DFT results

* Ba₂AuN (R-3m), p-type conduction: HSE06 with spin–orbit coupling Seebeck coefficient at 300 K and a carrier concentration of 1e+18 cm⁻³ 598 μV/K, Seebeck coefficient at 300 K and a carrier concentration of 1e+19 cm⁻³ 403 μV/K, Seebeck coefficient at 300 K and a carrier concentration of 1e+20 cm⁻³ 225 μV/K, Seebeck coefficient at 300 K and a carrier concentration of 1e+21 cm⁻³ 94 μV/K
* Hf₃TiS₈ (C2/m): vdW-DF-cx (remark: doubtful: it includes the strain energy of another functional's geometry) ΔHf -1.63 eV/atom
* Cr₃Rh₇ (C2/m): r2SCAN volume 13.6 Å³/atom
* FePd₅Pt₆ (Cmmm): r2SCAN electric field gradient Vzz at Fe -0.83 ×10²¹ V/m², EFG asymmetry (Fe) 0.70